First-principles data

At the r2SCAN with HSE06 band edges level, B vacancy in YB3O6 (Ibam) (site 4b at 0.5 0 0.25) (remark: further charges may be stable) shows a 0–0 transition energy for electron capture starting from charge state -2 of 3.71 eV, a relaxation energy for electron capture in charge state -2 of 1.41 eV, an average phonon energy for electron capture in charge state -2 of 94 meV, a classical energy barrier to non-radiative electron capture by the defect in charge state -2 of 0.94 eV, a photoluminescence peak energy for radiative recombination of a conduction-band electron with the defect in charge state -2 of 2.30 eV and an emission bandwidth at 300 K for electron capture by a center of charge -2 of 0.88 eV.
At the r2SCAN+rVV10 with HSE06 band edges level, a chlorine substitutional on sulfur (ClS) in Cs₃AsS₄ (Pnma) (Wyckoff 4c, x = 0.21, y = 0.25, z = 0.75) shows a 0–0 transition energy for electron capture starting from charge state +1 of 2.00 eV, a relaxation energy for electron capture in charge state +1 of 1.17 eV, an average phonon energy for electron capture in charge state +1 of 32 meV, a lower-bound estimate of the Huang–Rhys parameter S for electron trapping in charge state +1 of 36.8, a classical energy barrier to non-radiative electron capture by the defect in charge state +1 of 0.15 eV and a photoluminescence peak energy for radiative recombination of a conduction-band electron with the defect in charge state +1 of 0.83 eV.
According to r2SCAN with HSE06 band edges, an aluminum antisite on the calcium site (AlCa) in anorthite (CaAl₂Si₂O₈) (P1̄) (Wyckoff position 2i (0.19, 0.08, 0.08)) has a zero-phonon energy for hole capture at a centre of charge 0 of 5.10 eV, a structural relaxation energy after a defect of charge 0 captures a hole of 2.03 eV, an average phonon energy ⟨ħω⟩ for hole trapping at a defect of charge 0 of 60 meV, a classical nonradiative hole-trapping barrier (defect charge 0 before capture) of 1.17 eV, a peak emission energy Eem for hole capture at charge 0 (if radiative) of 3.07 eV and a spectral width of the emission at T = 300 K (h⁺ capture, initial q = 0) of 0.90 eV.
According to r2SCAN with HSE06 band edges, a cerium substitutional on indium (CeIn) in ordered In₀.₅Al₀.₅P (P4̄m2) has a 0–0 transition energy for electron capture starting from charge state +1 of 1.88 eV, a relaxation energy for electron capture in charge state +1 of 0.14 eV, an average phonon energy for electron capture in charge state +1 of 39 meV, a lower-bound estimate of the Huang–Rhys parameter S for electron trapping in charge state +1 of 3.6, a classical energy barrier to non-radiative electron capture by the defect in charge state +1 of 5.21 eV and a photoluminescence peak energy for radiative recombination of a conduction-band electron with the defect in charge state +1 of 1.73 eV.
According to r2SCAN+rVV10 with HSE06 band edges, a hydrogen interstitial defect (Hᵢ) in Ge₃TeSe₂ (P3m1) has a 0–0 transition energy for electron capture starting from charge state 0 of 0.52 eV and a relaxation energy for electron capture in charge state 0 of 0.46 eV.
At the r2SCAN with HSE06 band edges level, a zinc antisite on the dysprosium site (ZnDy) in Dy₂ZnS₄ (Pnma) (position 4a, x/a = 0, y/b = 0, z/c = 0) shows a 0–0 transition energy for electron capture starting from charge state 0 of 2.64 eV, a relaxation energy for electron capture in charge state 0 of 0.64 eV, an average phonon energy for electron capture in charge state 0 of 21 meV, a lower-bound estimate of the Huang–Rhys parameter S for electron trapping in charge state 0 of 30.6, a classical energy barrier to non-radiative electron capture by the defect in charge state 0 of 1.57 eV and a photoluminescence peak energy for radiative recombination of a conduction-band electron with the defect in charge state 0 of 2.00 eV.
According to r2SCAN with HSE06 band edges, a chlorine substitutional on oxygen (Cl(O)) in TlVO(SO₄)₂ (P2₁2₁2₁) (position 4a, x/a = 0.21, y/b = 0.23, z/c = 0.62) (remark: further charges may be stable) has a zero-phonon energy for hole capture at a centre of charge 0 of 1.70 eV, a structural relaxation energy after a defect of charge 0 captures a hole of 0.73 eV, an average phonon energy ⟨ħω⟩ for hole trapping at a defect of charge 0 of 87 meV, a classical nonradiative hole-trapping barrier (defect charge 0 before capture) of 0.32 eV, a peak emission energy Eem for hole capture at charge 0 (if radiative) of 0.97 eV and a spectral width of the emission at T = 300 K (h⁺ capture, initial q = 0) of 0.61 eV.
At the r2SCAN+rVV10 with HSE06 band edges level, a selenium antisite on the cadmium site (SeCd) in ordered CdTe₀.₂₅Se₀.₇₅ (P4̄3m) (remark: further charges may be stable) shows a 0–0 transition energy for electron capture starting from charge state +1 of 1.08 eV, a relaxation energy for electron capture in charge state +1 of 0.50 eV, an average phonon energy for electron capture in charge state +1 of 17 meV, a lower-bound estimate of the Huang–Rhys parameter S for electron trapping in charge state +1 of 29.4, a classical energy barrier to non-radiative electron capture by the defect in charge state +1 of 0.17 eV and a photoluminescence peak energy for radiative recombination of a conduction-band electron with the defect in charge state +1 of 0.58 eV.
According to HSE06, Cu on Zn's site in zinc-blende ZnS (F-43m) (remark: further charges may be stable) has a 0–0 transition energy for electron capture starting from charge state 0 of 2.31 eV, a relaxation energy for electron capture in charge state 0 of 0.26 eV, an average phonon energy for electron capture in charge state 0 of 33 meV, a lower-bound estimate of the Huang–Rhys parameter S for electron trapping in charge state 0 of 7.7, a classical energy barrier to non-radiative electron capture by the defect in charge state 0 of 4.11 eV and a photoluminescence peak energy for radiative recombination of a conduction-band electron with the defect in charge state 0 of 2.05 eV.
At the r2SCAN with HSE06 band edges level, a nickel substitutional on hafnium (NiHf) in orthorhombic-I HfO₂ (remark: further charges may be stable) shows a 0–0 transition energy for electron capture starting from charge state -1 of 4.13 eV, a relaxation energy for electron capture in charge state -1 of 0.87 eV, an average phonon energy for electron capture in charge state -1 of 56 meV, a lower-bound estimate of the Huang–Rhys parameter S for electron trapping in charge state -1 of 15.4, a classical energy barrier to non-radiative electron capture by the defect in charge state -1 of 3.06 eV and a photoluminescence peak energy for radiative recombination of a conduction-band electron with the defect in charge state -1 of 3.26 eV.
According to r2SCAN with HSE06 band edges, a lithium substitutional on calcium (LiCa) in ordered Sr₀.₇₅Ca₀.₂₅HfO₃ (Pm) has a 0–0 transition energy for electron capture starting from charge state 0 of 4.96 eV, a relaxation energy for electron capture in charge state 0 of 1.18 eV, an average phonon energy for electron capture in charge state 0 of 50 meV, a lower-bound estimate of the Huang–Rhys parameter S for electron trapping in charge state 0 of 23.5, a classical energy barrier to non-radiative electron capture by the defect in charge state 0 of 3.04 eV and a photoluminescence peak energy for radiative recombination of a conduction-band electron with the defect in charge state 0 of 3.78 eV.
According to r2SCAN with HSE06 band edges, an yttrium antisite on the zinc site (YZn) in YZnAsO (P4/nmm) has a zero-phonon energy for hole capture at a centre of charge -1 of 1.03 eV, a structural relaxation energy after a defect of charge -1 captures a hole of 0.47 eV, an average phonon energy ⟨ħω⟩ for hole trapping at a defect of charge -1 of 21 meV, a classical nonradiative hole-trapping barrier (defect charge -1 before capture) of 0.17 eV, a peak emission energy Eem for hole capture at charge -1 (if radiative) of 0.57 eV and a spectral width of the emission at T = 300 K (h⁺ capture, initial q = -1) of 0.38 eV.
At the r2SCAN with HSE06 band edges level, a carbon substitutional on oxygen (CO) in Ba₃P₆O₆N₈ (P3̄) (remark: further charges may be stable) shows a 0–0 transition energy for electron capture starting from charge state 0 of 3.27 eV, a relaxation energy for electron capture in charge state 0 of 0.90 eV, an average phonon energy for electron capture in charge state 0 of 78 meV, a lower-bound estimate of the Huang–Rhys parameter S for electron trapping in charge state 0 of 11.5, a classical energy barrier to non-radiative electron capture by the defect in charge state 0 of 1.58 eV and a photoluminescence peak energy for radiative recombination of a conduction-band electron with the defect in charge state 0 of 2.38 eV.
According to r2SCAN with HSE06 band edges, a lithium substitutional on strontium (LiSr) in Sr₂PO₃N (Pnma) (Wyckoff 4c, x = 0.16, y = 0.25, z = 0.58) (remark: further charges may be stable) has a 0–0 transition energy for electron capture starting from charge state 0 of 3.98 eV, a relaxation energy for electron capture in charge state 0 of 1.26 eV, a photoluminescence peak energy for radiative recombination of a conduction-band electron with the defect in charge state 0 of 2.72 eV and an emission bandwidth at 300 K for electron capture by a center of charge 0 of 0.75 eV.
According to r2SCAN with HSE06 band edges, the gallium vacancy (VGa) in ordered In₀.₂₅Ga₁.₇₅O₃ (P1̄) (Wyckoff position 2i (0.16, 0.67, 0.05)) has a zero-phonon energy for hole capture at a centre of charge -1 of 2.27 eV, a structural relaxation energy after a defect of charge -1 captures a hole of 1.04 eV, an average phonon energy ⟨ħω⟩ for hole trapping at a defect of charge -1 of 33 meV, a lower bound on the electron–phonon coupling strength (Huang–Rhys S) for hole capture at defect charge -1 of 32.1, a classical nonradiative hole-trapping barrier (defect charge -1 before capture) of 0.36 eV and a peak emission energy Eem for hole capture at charge -1 (if radiative) of 1.23 eV.
According to DD-RSH-CAM, an arsenic substitutional on nitrogen (AsN) in wurtzite AlN (P6₃mc) (remark: further charges may be stable) has a 0–0 transition energy for electron capture starting from charge state +1 of 4.70 eV, a relaxation energy for electron capture in charge state +1 of 0.72 eV, an average phonon energy for electron capture in charge state +1 of 78 meV, a lower-bound estimate of the Huang–Rhys parameter S for electron trapping in charge state +1 of 9.3, a classical energy barrier to non-radiative electron capture by the defect in charge state +1 of 5.47 eV and a photoluminescence peak energy for radiative recombination of a conduction-band electron with the defect in charge state +1 of 3.98 eV.
At the r2SCAN with HSE06 band edges level, a fluorine substitutional on oxygen (FO) in Mg₃WO₆ (R3̄) (18f lattice site located at 0.02, 0.2, 0.4) (remark: further charges may be stable) shows a zero-phonon energy for hole capture at a centre of charge 0 of 3.58 eV, a structural relaxation energy after a defect of charge 0 captures a hole of 1.19 eV, an average phonon energy ⟨ħω⟩ for hole trapping at a defect of charge 0 of 75 meV, a lower bound on the electron–phonon coupling strength (Huang–Rhys S) for hole capture at defect charge 0 of 15.8, a classical nonradiative hole-trapping barrier (defect charge 0 before capture) of 1.20 eV and a peak emission energy Eem for hole capture at charge 0 (if radiative) of 2.39 eV.
At the r2SCAN with HSE06 band edges level, the oxygen vacancy (VO) in benitoite-type KMgP₃O₉ (Wyckoff position 12l (0.07, 0.41, 0.12)) (remark: further charges may be stable) shows a 0–0 transition energy for electron capture starting from charge state +1 of 5.30 eV, a relaxation energy for electron capture in charge state +1 of 1.96 eV, an average phonon energy for electron capture in charge state +1 of 85 meV, a lower-bound estimate of the Huang–Rhys parameter S for electron trapping in charge state +1 of 23.0, a classical energy barrier to non-radiative electron capture by the defect in charge state +1 of 1.42 eV and a photoluminescence peak energy for radiative recombination of a conduction-band electron with the defect in charge state +1 of 3.34 eV.
At the r2SCAN with HSE06 band edges level, a sulfur substitutional on nitrogen (SN) in CaCN₂ (R3̄m) shows a zero-phonon energy for hole capture at a centre of charge 0 of 2.66 eV, a structural relaxation energy after a defect of charge 0 captures a hole of 1.90 eV, an average phonon energy ⟨ħω⟩ for hole trapping at a defect of charge 0 of 72 meV, a lower bound on the electron–phonon coupling strength (Huang–Rhys S) for hole capture at defect charge 0 of 26.3 and a classical nonradiative hole-trapping barrier (defect charge 0 before capture) of 0.08 eV.
According to r2SCAN with HSE06 band edges, an oxygen substitutional on sulfur (OS) in hexagonal Ga₂S₃ (position 6a, x/a = 0.01, y/b = 0.67, z/c = 0.71) has a 0–0 transition energy for electron capture starting from charge state +1 of 2.74 eV, a relaxation energy for electron capture in charge state +1 of 0.49 eV, an average phonon energy for electron capture in charge state +1 of 33 meV, a lower-bound estimate of the Huang–Rhys parameter S for electron trapping in charge state +1 of 14.9, a classical energy barrier to non-radiative electron capture by the defect in charge state +1 of 2.60 eV and a photoluminescence peak energy for radiative recombination of a conduction-band electron with the defect in charge state +1 of 2.25 eV.
At the r2SCAN with HSE06 band edges level, a chlorine substitutional on oxygen (ClO) in Bi₂Ti₂O₇ (C2/m) (8j site at (0.23, 0.33, 0.74)) (remark: further charges may be stable) shows a zero-phonon energy for hole capture at a centre of charge 0 of 3.00 eV, a structural relaxation energy after a defect of charge 0 captures a hole of 0.80 eV, an average phonon energy ⟨ħω⟩ for hole trapping at a defect of charge 0 of 81 meV, a lower bound on the electron–phonon coupling strength (Huang–Rhys S) for hole capture at defect charge 0 of 9.9, a classical nonradiative hole-trapping barrier (defect charge 0 before capture) of 1.49 eV and a peak emission energy Eem for hole capture at charge 0 (if radiative) of 2.19 eV.
According to r2SCAN with HSE06 band edges, a sulfur interstitial (Sᵢ) in cooperite (PtS) has a 0–0 transition energy for electron capture starting from charge state +1 of 0.91 eV, a relaxation energy for electron capture in charge state +1 of 0.29 eV, an average phonon energy for electron capture in charge state +1 of 14 meV, a lower-bound estimate of the Huang–Rhys parameter S for electron trapping in charge state +1 of 20.5, a classical energy barrier to non-radiative electron capture by the defect in charge state +1 of 0.33 eV and a photoluminescence peak energy for radiative recombination of a conduction-band electron with the defect in charge state +1 of 0.62 eV.
At the r2SCAN with HSE06 band edges level, a vanadium substitutional on lithium in LiBeP (P4/nmm) shows a zero-phonon energy for hole capture at a centre of charge 0 of 1.14 eV, a structural relaxation energy after a defect of charge 0 captures a hole of 0.33 eV, an average phonon energy ⟨ħω⟩ for hole trapping at a defect of charge 0 of 47 meV, a lower bound on the electron–phonon coupling strength (Huang–Rhys S) for hole capture at defect charge 0 of 6.9, a classical nonradiative hole-trapping barrier (defect charge 0 before capture) of 0.50 eV and a peak emission energy Eem for hole capture at charge 0 (if radiative) of 0.81 eV.
According to r2SCAN+rVV10 with HSE06 band edges, the sulfur vacancy (VS) in 2H-SnS₂ (P3̄m1) (remark: further charges may be stable) has a zero-phonon energy for hole capture at a centre of charge 0 of 1.51 eV, a structural relaxation energy after a defect of charge 0 captures a hole of 0.64 eV, an average phonon energy ⟨ħω⟩ for hole trapping at a defect of charge 0 of 21 meV, a classical nonradiative hole-trapping barrier (defect charge 0 before capture) of 0.30 eV, a peak emission energy Eem for hole capture at charge 0 (if radiative) of 0.87 eV and a spectral width of the emission at T = 300 K (h⁺ capture, initial q = 0) of 0.44 eV.